AlMoWTi [F$\bar{4}$3m]
functional: SevenNet-l3i5 (machine-learned potential)
conventional cell volume: 251.0 Å³
number of formula units Z: 4

In$_{9}$Rh$_{2}$K [P6/mmm]
functional: r2SCAN
unit-cell volume (12 atoms): 294.8 Å³

delta-AuSn [P63/mmc]
functional: TM
unit cell volume: 89.60 Å³
number of formula units Z: 2

SrSc2HfO6 [R3]
functional: r2SCAN
volume of the conventional unit cell (hexagonal axes, 30 atoms): 386.4 Å³

In3AlGa2P6 [P31m]
functional: r2SCAN
unit cell volume: 275.9 Å³
number of formula units Z: 1
volume per atom: 22.99 Å³

CrLaSi [Pnma]
functional: r2SCAN
unit cell volume (12 atoms): 263.9 Å³
volume per atom: 21.99 Å³

Mo$_{2}$WSTe$_{4}$Se [Cm]
functional: rVV10
unit-cell volume: 445.4 Å³
number of formula units Z: 2

Fe$_{4}$Bi$_{3}$LaO$_{12}$ [Pm]
functional: r2SCAN+U
cell volume V (20 atoms): 241.8 Å³
volume per atom: 12.09 Å³

PbBr$_{2}$O$_{4}$ [Fddd]
functional: r2SCAN
volume of the conventional unit cell (56 atoms): 948.1 Å³

RhLuGe$_{2}$ [Pnma]
functional: r2SCAN
volume of the conventional unit cell (Z = 4): 277.9 Å³

Bi$_{4}$O$_{9}$B$_{2}$ [P2$_{1}$/c]
functional: revPBE+D3
cell volume: 820.8 Å³
number of formula units Z: 4

FeLaSi$_{3}$ [I4mm]
functional: PBEsol
cell volume (Z = 2): 165.5 Å³